First-principles data

ordered Ga<sub>0.5</sub>Al<sub>0.5</sub>Cl<sub>3</sub> (#149)
functional: r²SCAN+rVV10
conventional cell volume: 180.6 Å³
number of atoms in the cell: 8

ordered KTa<sub>0.5</sub>Nb<sub>0.5</sub>O<sub>3</sub> (#5)
functional: r²SCAN+rVV10
conventional cell volume: 312.1 Å³
number of atoms in the cell: 20

K2BaSnI6 (R3)
functional: HSE
conventional cell volume (hexagonal axes): 1489 Å³
number of atoms in the cell: 30

BaCaHf<sub>2</sub>O<sub>6</sub> (#123)
functional: GGA-PBEsol
conventional cell volume: 139.4 Å³
number of formula units Z: 1

KBaCo2O4 (I-4)
functional: r²SCAN+U
conventional cell volume: 240.0 Å³
number of atoms in the cell: 16
volume per atom: 15.00 Å³

VPSe<sub>3</sub> (#12)
functional: r²SCAN+rVV10
conventional cell volume (20 atoms): 449.6 Å³

ZrSnTe<sub>4</sub> (#44)
functional: r²SCAN+rVV10
conventional cell volume (Z = 2): 365.3 Å³
volume per atom: 30.44 Å³

Rb(NH3)2F (C2/c)
functional: r²SCAN
conventional cell volume: 397.2 Å³
number of atoms in the cell: 40